First-principles data

We ran PBEsol on SrPdCuGe2 (I-4m2) and found that its unit cell volume (10 atoms) is 187.6 Å³.
We ran r²SCAN on WCoSi4 (P4/mmm, #123) and found that its volume of the conventional unit cell (6 atoms) is 83.69 Å³.
We ran PBEsol+D3(BJ) on double perovskite MgLa2GeO6 and found that its unit-cell volume (hexagonal axes) is 343.1 Å³ and its number of atoms in the cell is 30.
When α-Sn is calculated with r²SCAN, the conventional cell volume (8 atoms) is 282.1 Å³.